First-principles data

When 3R-MoSeS is calculated with DFT-r2SCAN (remark: signs depend on the cell's orientation), the second-harmonic coefficient (d33) is 33.5 pm/V, the second-harmonic coefficient (d22) is -1.33 pm/V and the second-harmonic coefficient (d31) is -1.05 pm/V. We ran DFT-HSE06 on the Se_S–V_S complex in 2H-MoS2 and found that its net spin moment (charge 0) is 0 μB. When Cs2LaNp3O12 (R-3m) is calculated with DFT-HSE06, the sizes of the largest moments within atomic spheres (Np) is 0.92 μB. When Mn2Te3 (P63/mcm) is calculated with DFT-r2SCAN, the field gradient Vzz (Mn) is -0.09 ×10²¹ V/m², the field gradient's asymmetry (Mn) is 0.00, the quadrupole coupling size (Mn) is 0.694 MHz, the highest NQR line (Mn) is 0.208 MHz, the field gradient Vzz (Te) is 12.5 ×10²¹ V/m² and the field gradient's asymmetry (Te) is 0.84. We ran DFT-r2SCAN on YMg3Hf12C4N12 (Im-3m) and found that its energy of formation is -1.66 eV per atom. When PdCoO2 on In2AsP (001) is calculated with r2SCAN with HSE06 band edges (remark: this method failed a lab check: a barrier's change between two contacts on one III–V crystal; this method failed a lab check: a barrier's change between two nitrides or other such compounds on Si or Ge), the electron barrier is -0.0547 eV and the hole barrier is 0.805 eV. When monoclinic CaSc2Se4 (P2/m, no. 10) (at 300 kelvin) is calculated with r2SCAN+rVV10, the lattice thermal conductivity within one 100 nm grain (a) is 4.5 W/(m K), the lattice thermal conductivity within one 100 nm grain (b) is 5.8 W/(m K) and the lattice thermal conductivity within one 100 nm grain (c) is 2.8 W/(m K). When SiAs4Se8 (F-43m) is calculated with r2SCAN+rVV10 and r2SCAN (remark: signs depend on the cell's orientation), the piezoelectric strain coefficient (d14) is -26.1 pC/N. When hexagonal Ta4AlC3 (P63/mmc, no. 194) is calculated with PET-OMat, Reuss's bound at 300 K, on a structure that the potential relaxed and DFT didn't, the bulk modulus is 225 GPa. Experiment gives it a bulk modulus of 261 GPa (high-pressure X-ray diffraction). When orthorhombic HgBeTe2 (Pna21, no. 33) is calculated with r2SCAN and r2SCAN+rVV10, the largest Pockels coefficient is 8.03 pm/V, the largest n3r is 232 pm/V and the largest n3r over the permittivity along the field is 16.3 pm/V. When V_Na in orthorhombic Na2CuH3 (Cmce, no. 64) (Wyckoff position 8f (0, 0.05, 0.15), chemical potentials set by the host's decomposition products) is calculated with r2SCAN with HSE06 band edges (remark: further charges may be stable), the formation energy with Fermi level in mid gap is 0.56 eV. When V_Al in monoclinic ordered In0.25Al0.75N (Cm, no. 8) (Wyckoff position 2a (0.75, 0, 0.09)) is calculated with r2SCAN with HSE06 band edges (remark: further charges may be stable), the emission width at 300 K (electron capture at charge 0) is 0.46 eV. We ran DFT-r2SCAN on tetragonal Mg4ZnIn4 (I4/mmm, no. 139) and found that its reflectance (450 nm) is 88 %, its reflectance (550 nm) is 88 %, its reflectance (633 nm) is 86 % and its reflectance (650 nm) is 86 %. We ran DFT-PBEsol on tetragonal Gd3S2F4 (I4/mmm, no. 139) and found that its volume is 16.1 Å³ per atom. When monoclinic AgZnInTe3 (Cm, no. 8) is calculated with r2SCAN+rVV10 shifted to the HSE06 gap, the calculated onset above band gap is 0.29 eV, the onset of direct absorption at 10 per μm is 2.32 eV, the direct absorption at 589 nm is 7.1 per μm and the efficiency of an ideal solar cell 0.5 μm thick by direct absorption is 26.5 %. When Ca4BiTe2Br (I4/mmm) is calculated with DFT-r2SCAN, the volume is 32.4 Å³ per atom. When orthorhombic LaAuAl4 (Cmcm, no. 63) is calculated with DFT-r2SCAN, the colour CIELAB (L*) is 82, the colour CIELAB (a*) is 0.00, the colour CIELAB (b*) is 0.00 and the colour CIELAB (C*) is 1. We ran DFT-PBEsol on CoCu (P-3m1) (at 5 GPa) and found that its change in volume is -2.376 %. When tetragonal ordered AgIn0.5Ga0.5Po2 (I-4, no. 82) is calculated with HSE06+D3, the energy of formation is -0.09 eV per atom. When cubic HfFeRhSn (F-43m, no. 216) is calculated with DFT-r2SCAN, the largest spin moment within a sphere is 2.10 μB. We ran DD-RSH-CAM on monoclinic AuI (C2/m, no. 12) and found that its calculated band gap is 2.65 eV. When triclinic C12H22Er2O23 (P1, no. 1) is calculated with r2SCAN+rVV10, the mean Bader charge (Er) is 2.32 e, the mean Bader charge (H) is 0.49 e, the mean Bader charge (C) is 1.13 e and the mean Bader charge (O) is -1.26 e. When tetragonal Na2CaAsF (P4/mmm, no. 123) is calculated with DFT-r2SCAN, the energy above hull is 41 meV/atom, the cohesive energy is 3.37 eV/atom and the density is 3.15 g/cm³. We ran DFT-r2SCAN on rhombohedral In4Sn2Bi (R-3m, no. 166) and found that its states at the Fermi level is 0.45 per eV per atom.